First-principles data

AgCuPt (F-43m, No. 216) by EAM (force field) → volume 15.9 Å^3/atom